We ran DFT (r2SCAN) on GaFeIr<sub>2</sub> (space group P4<sub>2</sub>/mmc, No. 131) and found that its E(lowest non-altermagnetic order) − E(lowest altermagnetic order) is -11.9 meV per magnetic atom.